{"compound": "cubic AlN", "space_group": "No. 216", "system": "free carriers (electrons)", "method": "HSE06 + SOC", "thermoelectric power at 300 K and a carrier density of 1e+18 cm⁻³ [uV/K]": -460, "thermoelectric power at 300 K and a carrier density of 1e+19 cm⁻³ [uV/K]": -266, "thermoelectric power at 300 K and a carrier density of 1e+20 cm⁻³ [uV/K]": -100, "thermoelectric power at 300 K and a carrier density of 1e+21 cm⁻³ [uV/K]": -24}
{"compound": "CsYCdSe3", "space_group": "Cmcm", "system": "holes", "method": "r2SCAN + SOC", "thermoelectric power at 300 K and a carrier density of 1e+18 cm⁻³ [uV/K]": 498, "thermoelectric power at 300 K and a carrier density of 1e+19 cm⁻³ [uV/K]": 305, "thermoelectric power at 300 K and a carrier density of 1e+20 cm⁻³ [uV/K]": 146, "thermoelectric power at 300 K and a carrier density of 1e+21 cm⁻³ [uV/K]": 37}
{"compound": "zabuyelite (CLi2O3)", "system": "free carriers (electrons)", "method": "r2SCAN + SOC", "thermoelectric power at 300 K and a carrier density of 1e+18 cm⁻³ [uV/K]": -622, "thermoelectric power at 300 K and a carrier density of 1e+19 cm⁻³ [uV/K]": -424, "thermoelectric power at 300 K and a carrier density of 1e+20 cm⁻³ [uV/K]": -228, "thermoelectric power at 300 K and a carrier density of 1e+21 cm⁻³ [uV/K]": -67}
{"compound": "rhombohedral LiNbO3", "space_group": "No. 161", "system": "holes", "method": "HSE06 + SOC", "thermoelectric power at 300 K and a carrier density of 1e+18 cm⁻³ [uV/K]": 736, "thermoelectric power at 300 K and a carrier density of 1e+19 cm⁻³ [uV/K]": 538, "thermoelectric power at 300 K and a carrier density of 1e+20 cm⁻³ [uV/K]": 345, "thermoelectric power at 300 K and a carrier density of 1e+21 cm⁻³ [uV/K]": 184}
{"compound": "O8P2PbTi", "space_group": "No. 15", "system": "free carriers (electrons)", "method": "r2SCAN + SOC", "thermoelectric power at 300 K and a carrier density of 1e+18 cm⁻³ [uV/K]": -727, "thermoelectric power at 300 K and a carrier density of 1e+19 cm⁻³ [uV/K]": -529, "thermoelectric power at 300 K and a carrier density of 1e+20 cm⁻³ [uV/K]": -331, "thermoelectric power at 300 K and a carrier density of 1e+21 cm⁻³ [uV/K]": -138}
{"compound": "CH4CsN3", "space_group": "No. 62", "system": "free carriers (electrons)", "method": "r2SCAN + SOC", "thermoelectric power at 300 K and a carrier density of 1e+18 cm⁻³ [uV/K]": -703, "thermoelectric power at 300 K and a carrier density of 1e+19 cm⁻³ [uV/K]": -504, "thermoelectric power at 300 K and a carrier density of 1e+20 cm⁻³ [uV/K]": -306, "thermoelectric power at 300 K and a carrier density of 1e+21 cm⁻³ [uV/K]": -108}
{"compound": "BaCuFSe", "space_group": "No. 129", "system": "holes", "method": "HSE06 + SOC", "thermoelectric power at 300 K and a carrier density of 1e+18 cm⁻³ [uV/K]": 531, "thermoelectric power at 300 K and a carrier density of 1e+19 cm⁻³ [uV/K]": 334, "thermoelectric power at 300 K and a carrier density of 1e+20 cm⁻³ [uV/K]": 148, "thermoelectric power at 300 K and a carrier density of 1e+21 cm⁻³ [uV/K]": 54}
{"compound": "TlVO3", "space_group": "Pbcm", "system": "holes", "method": "r2SCAN + SOC", "thermoelectric power at 300 K and a carrier density of 1e+18 cm⁻³ [uV/K]": 711, "thermoelectric power at 300 K and a carrier density of 1e+19 cm⁻³ [uV/K]": 512, "thermoelectric power at 300 K and a carrier density of 1e+20 cm⁻³ [uV/K]": 315, "thermoelectric power at 300 K and a carrier density of 1e+21 cm⁻³ [uV/K]": 130}
{"compound": "CsBa2Nb3O10", "space_group": "P4/mmm", "system": "holes", "method": "r2SCAN + SOC", "thermoelectric power at 300 K and a carrier density of 1e+18 cm⁻³ [uV/K]": 620, "thermoelectric power at 300 K and a carrier density of 1e+19 cm⁻³ [uV/K]": 421, "thermoelectric power at 300 K and a carrier density of 1e+20 cm⁻³ [uV/K]": 226, "thermoelectric power at 300 K and a carrier density of 1e+21 cm⁻³ [uV/K]": 88}
{"compound": "Ag3AsCa2O6", "space_group": "No. 12", "system": "free carriers (electrons)", "method": "HSE06 + SOC", "thermoelectric power at 300 K and a carrier density of 1e+18 cm⁻³ [uV/K]": -411, "thermoelectric power at 300 K and a carrier density of 1e+19 cm⁻³ [uV/K]": -220, "thermoelectric power at 300 K and a carrier density of 1e+20 cm⁻³ [uV/K]": -73}
{"compound": "BaSrCaSeO6", "space_group": "F-43m", "system": "holes", "method": "r2SCAN + SOC", "thermoelectric power at 300 K and a carrier density of 1e+18 cm⁻³ [uV/K]": 753, "thermoelectric power at 300 K and a carrier density of 1e+19 cm⁻³ [uV/K]": 555, "thermoelectric power at 300 K and a carrier density of 1e+20 cm⁻³ [uV/K]": 358, "thermoelectric power at 300 K and a carrier density of 1e+21 cm⁻³ [uV/K]": 173}
{"compound": "Al4Ga2O10", "space_group": "No. 58", "system": "free carriers (electrons)", "method": "r2SCAN + SOC", "thermoelectric power at 300 K and a carrier density of 1e+18 cm⁻³ [uV/K]": -578, "thermoelectric power at 300 K and a carrier density of 1e+19 cm⁻³ [uV/K]": -381, "thermoelectric power at 300 K and a carrier density of 1e+20 cm⁻³ [uV/K]": -195, "thermoelectric power at 300 K and a carrier density of 1e+21 cm⁻³ [uV/K]": -62}